First-principles data

crystal, symmetry, functional, unit cell volume (12 atoms) [Å³]
In2S2BrI, Cm, PET-OMat-S+D3(BJ) (machine-learned potential), 359.7